{"compound": "CoSi(100)/Ge(100)", "method": "r²SCAN+rVV10", "remark": "this method failed a lab check: work of separation", "separation work [J m-2]": 2.05}